{"compound": "SnPdGdLi", "space_group": "F-43m, no. 216", "method": "DFT-r2SCAN", "stiffness matrix element C11 [GPa]": 132, "stiffness matrix element C12 [GPa]": 64.1, "stiffness matrix element C44 [GPa]": 60.1}
{"compound": "C4H3O2N2I", "space_group": "P21, no. 4", "method": "r²SCAN+rVV10", "stiffness matrix element C44 [GPa]": 7.5, "stiffness matrix element C55 [GPa]": 3.7, "stiffness matrix element C66 [GPa]": 20.1, "stiffness matrix element C15 [GPa]": 0.1, "stiffness matrix element C25 [GPa]": 1.6, "stiffness matrix element C35 [GPa]": 0.7}
{"compound": "LaWN3", "space_group": "Ama2", "method": "DFT-r2SCAN", "stiffness matrix element C44 [GPa]": 18.9, "stiffness matrix element C55 [GPa]": 83.9, "stiffness matrix element C66 [GPa]": 82.3}
{"compound": "iron oxyfluoride (FeOF)", "space_group": "Pmn21, no. 31", "method": "r²SCAN+U and HSE06", "stiffness matrix element C44 [GPa]": 107, "stiffness matrix element C55 [GPa]": 69.8, "stiffness matrix element C66 [GPa]": 60.1}
{"compound": "SrCa4O5", "space_group": "C2/m", "method": "DFT-r2SCAN", "stiffness matrix element C46 [GPa]": -3.4}
{"compound": "Ba5Nb5O14", "space_group": "P2/m", "method": "DFT-r2SCAN", "stiffness matrix element C46 [GPa]": 4.6}
{"compound": "Ag5AsS5", "space_group": "C2/m, no. 12", "method": "DFT-r2SCAN", "stiffness matrix element C44 [GPa]": 11.0, "stiffness matrix element C55 [GPa]": 19.4, "stiffness matrix element C66 [GPa]": 19.3, "stiffness matrix element C15 [GPa]": -4.0, "stiffness matrix element C25 [GPa]": 2.2, "stiffness matrix element C35 [GPa]": 9.0}
{"compound": "silver ferrite (AgFeO2)", "space_group": "C2/c, no. 15", "method": "r²SCAN+U", "stiffness matrix element C11 [GPa]": 291, "stiffness matrix element C12 [GPa]": 97.3, "stiffness matrix element C13 [GPa]": 109, "stiffness matrix element C22 [GPa]": 238, "stiffness matrix element C23 [GPa]": 72.4, "stiffness matrix element C33 [GPa]": 239}
{"compound": "VGaCa2O6", "space_group": "P21/c, no. 14", "method": "DFT-r2SCAN", "stiffness matrix element C46 [GPa]": -0.4}
{"compound": "SnTiO4", "space_group": "I-4m2, no. 119", "method": "DFT-r2SCAN", "stiffness matrix element C11 [GPa]": 331, "stiffness matrix element C12 [GPa]": 113, "stiffness matrix element C13 [GPa]": 145, "stiffness matrix element C33 [GPa]": 228, "stiffness matrix element C44 [GPa]": 34.9, "stiffness matrix element C66 [GPa]": 48.4}
{"compound": "Y2IrGa2", "space_group": "C2/m", "method": "DFT-r2SCAN", "stiffness matrix element C44 [GPa]": 60.8, "stiffness matrix element C55 [GPa]": 50.7, "stiffness matrix element C66 [GPa]": 51.8, "stiffness matrix element C15 [GPa]": -5.0, "stiffness matrix element C25 [GPa]": 7.6, "stiffness matrix element C35 [GPa]": -5.1}
{"compound": "CuDy3GeS7", "space_group": "P63, no. 173", "method": "DFT-r2SCAN", "stiffness matrix element C11 [GPa]": 134, "stiffness matrix element C12 [GPa]": 42.8, "stiffness matrix element C13 [GPa]": 56.1, "stiffness matrix element C33 [GPa]": 67.4, "stiffness matrix element C44 [GPa]": 41.1}
{"compound": "Pd4MgLa2P3", "space_group": "P-4m2, no. 115", "method": "DFT-r2SCAN", "stiffness matrix element C11 [GPa]": 175, "stiffness matrix element C12 [GPa]": 67.0, "stiffness matrix element C13 [GPa]": 101, "stiffness matrix element C33 [GPa]": 135, "stiffness matrix element C44 [GPa]": 44.1, "stiffness matrix element C66 [GPa]": 44.1}
{"compound": "C20H14CuN10O14S4", "space_group": "P-1, no. 2", "method": "r²SCAN+rVV10", "stiffness matrix element C24 [GPa]": 2.5, "stiffness matrix element C25 [GPa]": -3.0, "stiffness matrix element C26 [GPa]": -2.7, "stiffness matrix element C34 [GPa]": -2.1, "stiffness matrix element C35 [GPa]": -6.5, "stiffness matrix element C36 [GPa]": 2.3}
{"compound": "CuScF5", "space_group": "C2/c", "method": "DFT-r2SCAN", "stiffness matrix element C46 [GPa]": -10.4}
{"compound": "Sb5Se", "space_group": "Imm2, no. 44", "method": "r²SCAN+rVV10", "stiffness matrix element C44 [GPa]": 11.3, "stiffness matrix element C55 [GPa]": 11.5, "stiffness matrix element C66 [GPa]": 28.4}